First-principles data

DFT-r2SCAN gives Ba2Al6BiSb in Amm2 a volume of 26.5 Å³ per atom.
optPBE-vdW predicts that Ta5MoSi4 in P4/m has a volume of 15.8 Å³ per atom.